Calculated properties

| formula | symmetry | case | method | remark | result |
|---|---|---|---|---|---|
| monoclinic Si₂Se₃S | No. 8 | F on the Se site (F_Se), crystallographic site 2a located at 0.12, 0, 0.35 | r2SCAN+rVV10 with HSE06 band edges | - | ZPL energy for electron capture by the +1 charge state 1.85 eV; classical ΔEb for nonradiative electron capture at charge +1 0.03 eV |
| trigonal MgCdSe₂ | No. 156 | Se-on-Cd antisite (Se_Cd) | r2SCAN+rVV10 with HSE06 band edges | further charges may be stable | ZPL energy for electron capture by the +1 charge state 1.65 eV; Franck–Condon shift for electron capture at charge +1 0.60 eV; average phonon energy ⟨ħω⟩ for electron trapping at a defect of charge +1 22 meV; Huang–Rhys factor (lower bound) for electron capture in the +1 charge state 27.5; classical ΔEb for nonradiative electron capture at charge +1 0.46 eV; emission peak energy for radiative electron capture in charge state +1 1.05 eV |
| olivine-type Mg₂SnS₄ | - | Sn-on-Mg antisite (Sn_Mg), crystallographic site 4a located at 0, 0, 0 | r2SCAN with HSE06 band edges | further charges may be stable | ZPL energy for electron capture by the +2 charge state 1.71 eV; Franck–Condon shift for electron capture at charge +2 0.52 eV; average phonon energy ⟨ħω⟩ for electron trapping at a defect of charge +2 35 meV; Huang–Rhys factor (lower bound) for electron capture in the +2 charge state 15.1; classical ΔEb for nonradiative electron capture at charge +2 0.68 eV; emission peak energy for radiative electron capture in charge state +2 1.19 eV |
| trigonal BiGaTeO₆ | No. 149 | F on the O site (F_O) | r2SCAN with HSE06 band edges | - | zero-phonon line for hole capture in charge state -1 1.87 eV; lattice relaxation energy for hole capture by the -1 charge state 1.16 eV; average vibrational quantum for hole capture by a center of charge -1 52 meV; lower bound on the Huang–Rhys factor S for hole capture in charge state -1 22.1; classical activation barrier to radiationless hole capture at a centre of charge -1 0.11 eV; emission peak energy for radiative hole capture in charge state -1 0.71 eV |
| rhombohedral RbYO₂ | No. 166 | missing Rb atom (V_Rb) | r2SCAN with HSE06 band edges | further charges may be stable | ZPL energy for electron capture by the 0 charge state 4.28 eV; Franck–Condon shift for electron capture at charge 0 0.92 eV; average phonon energy ⟨ħω⟩ for electron trapping at a defect of charge 0 45 meV; Huang–Rhys factor (lower bound) for electron capture in the 0 charge state 20.6; classical ΔEb for nonradiative electron capture at charge 0 3.05 eV; emission peak energy for radiative electron capture in charge state 0 3.36 eV |
| monoclinic C₁₀H₁₄N₈O₄S₂ | No. 14 | missing H atom (V_H), at (0.43, 0.11, 0.42) on a 4e lattice site | r2SCAN+rVV10 with HSE06 band edges | - | zero-phonon line for hole capture in charge state -1 2.73 eV; lattice relaxation energy for hole capture by the -1 charge state 0.52 eV; average vibrational quantum for hole capture by a center of charge -1 139 meV; classical activation barrier to radiationless hole capture at a centre of charge -1 2.37 eV; emission peak energy for radiative hole capture in charge state -1 2.21 eV; PL FWHM (300 K, hole capture, initial charge -1) 0.64 eV |
| cubic Mg₆SnO₈ | No. 225 | O self-interstitial (Oᵢ) | r2SCAN with HSE06 band edges | further charges may be stable; The perfect crystal gains by a distortion that a defect or a carrier set off in another calculation, so it is probably unstable at 0 K, and these numbers are for the undistorted form | zero-phonon line for hole capture in charge state -1 4.09 eV; lattice relaxation energy for hole capture by the -1 charge state 2.62 eV; emission peak energy for radiative hole capture in charge state -1 1.46 eV; PL FWHM (300 K, hole capture, initial charge -1) 0.95 eV |
| monoclinic wolframite ScNbO₄ | - | Sc-on-Nb antisite (Sc_Nb) | r2SCAN with HSE06 band edges | further charges may be stable | ZPL energy for electron capture by the -1 charge state 3.72 eV; Franck–Condon shift for electron capture at charge -1 1.12 eV; average phonon energy ⟨ħω⟩ for electron trapping at a defect of charge -1 57 meV; Huang–Rhys factor (lower bound) for electron capture in the -1 charge state 19.7; classical ΔEb for nonradiative electron capture at charge -1 1.50 eV; emission peak energy for radiative electron capture in charge state -1 2.60 eV |
| orthorhombic Ba₂MgBiSb | No. 36 | missing Ba atom (V_Ba), crystallographic site 4a located at 0, 0.03, 0 | r2SCAN+rVV10 with HSE06 band edges | - | ZPL energy for electron capture by the -1 charge state 0.92 eV |
| monoclinic Ag₂Al₂Te₃Se | No. 5 | Si on the Al site (Si_Al) | r2SCAN+rVV10 with HSE06 band edges | further charges may be stable | zero-phonon line for hole capture in charge state -1 1.46 eV; lattice relaxation energy for hole capture by the -1 charge state 0.67 eV; emission peak energy for radiative hole capture in charge state -1 0.80 eV; PL FWHM (300 K, hole capture, initial charge -1) 0.44 eV |
| orthorhombic V₂O₅ | No. 63 | F on the O site (F_O), Wyckoff position 8f (0, 0.04, 0.12) | r2SCAN+rVV10 with HSE06 band edges | - | zero-phonon line for hole capture in charge state 0 2.61 eV; lattice relaxation energy for hole capture by the 0 charge state 0.44 eV; average vibrational quantum for hole capture by a center of charge 0 86 meV; emission peak energy for radiative hole capture in charge state 0 2.17 eV |
| cubic MgZn₃Se₄ | No. 215 | missing Se atom (V_Se) | r2SCAN with HSE06 band edges | - | ZPL energy for electron capture by the +1 charge state 1.43 eV; Franck–Condon shift for electron capture at charge +1 1.27 eV; average phonon energy ⟨ħω⟩ for electron trapping at a defect of charge +1 13 meV; Huang–Rhys factor (lower bound) for electron capture in the +1 charge state 98.3; classical ΔEb for nonradiative electron capture at charge +1 0.00 eV |
| trigonal Mg₂SiO₄ | No. 164 | missing Mg atom (V_Mg), 3f position, fractional coordinates 0.5, 0, 0.5 | r2SCAN with HSE06 band edges | - | ZPL energy for electron capture by the -1 charge state 3.82 eV; Franck–Condon shift for electron capture at charge -1 1.36 eV; average phonon energy ⟨ħω⟩ for electron trapping at a defect of charge -1 79 meV; Huang–Rhys factor (lower bound) for electron capture in the -1 charge state 17.2; classical ΔEb for nonradiative electron capture at charge -1 1.11 eV; emission peak energy for radiative electron capture in charge state -1 2.46 eV |
| Ta3N5 | Cmcm | P on N's site, site 8f at 0 0.31 0.07 | r2SCAN with HSE06 band edges | further charges may be stable | zero-phonon line for hole capture in charge state +3 1.85 eV; lattice relaxation energy for hole capture by the +3 charge state 0.50 eV; average vibrational quantum for hole capture by a center of charge +3 59 meV; lower bound on the Huang–Rhys factor S for hole capture in charge state +3 8.5; emission peak energy for radiative hole capture in charge state +3 1.35 eV |
| monoclinic Cu₂HgGeSeS₃ | No. 8 | Ni on the Cu site (Ni_Cu) | r2SCAN with HSE06 band edges | - | zero-phonon line for hole capture in charge state 0 0.68 eV; lattice relaxation energy for hole capture by the 0 charge state 0.12 eV; emission peak energy for radiative hole capture in charge state 0 0.55 eV; PL FWHM (300 K, hole capture, initial charge 0) 0.19 eV |
| cubic Cd₈Te₇Se | No. 216 | Te self-interstitial (Teᵢ) | r2SCAN+rVV10 with HSE06 band edges | - | ZPL energy for electron capture by the +1 charge state 1.11 eV; Franck–Condon shift for electron capture at charge +1 0.22 eV; average phonon energy ⟨ħω⟩ for electron trapping at a defect of charge +1 14 meV; classical ΔEb for nonradiative electron capture at charge +1 0.91 eV; emission peak energy for radiative electron capture in charge state +1 0.89 eV; luminescence band width at 300 K for capture of an electron by the defect with charge +1 0.25 eV |
| hexagonal Tb₃WO₆(BO₃) | No. 173 | Be on the B site (Be_B) | r2SCAN with HSE06 band edges | - | ZPL energy for electron capture by the 0 charge state 3.61 eV; Franck–Condon shift for electron capture at charge 0 1.44 eV; average phonon energy ⟨ħω⟩ for electron trapping at a defect of charge 0 61 meV; Huang–Rhys factor (lower bound) for electron capture in the 0 charge state 23.5; classical ΔEb for nonradiative electron capture at charge 0 0.82 eV; emission peak energy for radiative electron capture in charge state 0 2.17 eV |
| orthorhombic ZnWO₃F₂ | No. 63 | interstitial H (Hᵢ) | r2SCAN with HSE06 band edges | - | zero-phonon line for hole capture in charge state 0 4.08 eV; lattice relaxation energy for hole capture by the 0 charge state 0.93 eV; average vibrational quantum for hole capture by a center of charge 0 95 meV; lower bound on the Huang–Rhys factor S for hole capture in charge state 0 9.8; classical activation barrier to radiationless hole capture at a centre of charge 0 2.67 eV; emission peak energy for radiative hole capture in charge state 0 3.15 eV |
| Lu2Sn2O7 | Fd-3m | Zr on Lu's site | r2SCAN with HSE06 band edges | - | zero-phonon line for hole capture in charge state 0 4.05 eV; lattice relaxation energy for hole capture by the 0 charge state 0.92 eV; average vibrational quantum for hole capture by a center of charge 0 64 meV; lower bound on the Huang–Rhys factor S for hole capture in charge state 0 14.4; classical activation barrier to radiationless hole capture at a centre of charge 0 2.67 eV; emission peak energy for radiative hole capture in charge state 0 3.13 eV |
| tetragonal CsNaTe | No. 129 | Tm on the Na site (Tm_Na) | r2SCAN+rVV10 with HSE06 band edges | further charges may be stable | zero-phonon line for hole capture in charge state +1 1.92 eV; lattice relaxation energy for hole capture by the +1 charge state 0.34 eV; average vibrational quantum for hole capture by a center of charge +1 13 meV; lower bound on the Huang–Rhys factor S for hole capture in charge state +1 26.1; classical activation barrier to radiationless hole capture at a centre of charge +1 1.86 eV; emission peak energy for radiative hole capture in charge state +1 1.59 eV |
| AlTaO4 | C2/m | N on O's site, site 4i at 0.36 0 0.3 | r2SCAN with HSE06 band edges | further charges may be stable | ZPL energy for electron capture by the 0 charge state 3.33 eV; Franck–Condon shift for electron capture at charge 0 1.21 eV; average phonon energy ⟨ħω⟩ for electron trapping at a defect of charge 0 64 meV; Huang–Rhys factor (lower bound) for electron capture in the 0 charge state 18.8; emission peak energy for radiative electron capture in charge state 0 2.12 eV |
| Sr2Hf3O8 | C2/m | N on O's site, site 4i at 0.1 0 0.41 | r2SCAN with HSE06 band edges | further charges may be stable | ZPL energy for electron capture by the 0 charge state 3.84 eV; Franck–Condon shift for electron capture at charge 0 1.29 eV; average phonon energy ⟨ħω⟩ for electron trapping at a defect of charge 0 51 meV; Huang–Rhys factor (lower bound) for electron capture in the 0 charge state 25.4; emission peak energy for radiative electron capture in charge state 0 2.55 eV |
| α-quartz-type GaAsO4 | P3121 | Mo on As's site | r2SCAN with HSE06 band edges | further charges may be stable | zero-phonon line for hole capture in charge state -1 4.41 eV; lattice relaxation energy for hole capture by the -1 charge state 2.15 eV; average vibrational quantum for hole capture by a center of charge -1 37 meV; lower bound on the Huang–Rhys factor S for hole capture in charge state -1 57.6; classical activation barrier to radiationless hole capture at a centre of charge -1 0.60 eV; emission peak energy for radiative hole capture in charge state -1 2.26 eV |
| Mg2HgZnS4 | I-42m | Hg vacancy | r2SCAN with HSE06 band edges | - | ZPL energy for electron capture by the -1 charge state 1.17 eV; Franck–Condon shift for electron capture at charge -1 0.54 eV; average phonon energy ⟨ħω⟩ for electron trapping at a defect of charge -1 31 meV; Huang–Rhys factor (lower bound) for electron capture in the -1 charge state 17.2; classical ΔEb for nonradiative electron capture at charge -1 0.19 eV; emission peak energy for radiative electron capture in charge state -1 0.63 eV |